Simulation summary

* CaGeN2 in R-3m: BLYP cell volume per atom 19 A^3/atom